r2SCAN + SOC run on CaHf2WO8 (Cmmm) finished: spin-orbit-induced spin splitting in the valence band = 0.00 meV, k-linear spin-splitting coefficient of the valence band = 0.00 eV Å, SOC-induced conduction-band spin splitting = 0.00 meV, spin-splitting coefficient αCB = 0.00 eV Å
r2SCAN + SOC run on AgAlSnS4 (#74) finished: spin-orbit-induced spin splitting in the valence band = 0.00 meV, k-linear spin-splitting coefficient of the valence band = 0.00 eV Å, SOC-induced conduction-band spin splitting = 0.00 meV, spin-splitting coefficient αCB = 0.00 eV Å
r2SCAN + SOC run on KLiPbCl4 (P21/m) finished: spin-orbit-induced spin splitting in the valence band = 0.00 meV, k-linear spin-splitting coefficient of the valence band = 0.00 eV Å, SOC-induced conduction-band spin splitting = 0.00 meV, spin-splitting coefficient αCB = 0.00 eV Å
r2SCAN + SOC run on AcIF2 (#164) finished: spin-orbit-induced spin splitting in the valence band = 0.00 meV, k-linear spin-splitting coefficient of the valence band = 0.00 eV Å, SOC-induced conduction-band spin splitting = 0.00 meV, spin-splitting coefficient αCB = 0.00 eV Å
r2SCAN + SOC run on KHICl (#6) finished: spin-orbit-induced spin splitting in the valence band = 0.00 meV, k-linear spin-splitting coefficient of the valence band = 0.06 eV Å, SOC-induced conduction-band spin splitting = 0.00 meV
r2SCAN + SOC run on C18H18N2O (P-1) finished: spin-orbit-induced spin splitting in the valence band = 0.00 meV, k-linear spin-splitting coefficient of the valence band = 0.00 eV Å, SOC-induced conduction-band spin splitting = 0.00 meV, spin-splitting coefficient αCB = 0.00 eV Å
r2SCAN + SOC run on NaCe2N3 (#71) finished: spin-orbit-induced spin splitting in the valence band = 0.00 meV, k-linear spin-splitting coefficient of the valence band = 0.00 eV Å, SOC-induced conduction-band spin splitting = 0.00 meV, spin-splitting coefficient αCB = 0.00 eV Å
r2SCAN + SOC run on Na14Mg2O9 (#147) finished: spin-orbit-induced spin splitting in the valence band = 0.00 meV, k-linear spin-splitting coefficient of the valence band = 0.00 eV Å, SOC-induced conduction-band spin splitting = 0.00 meV, spin-splitting coefficient αCB = 0.00 eV Å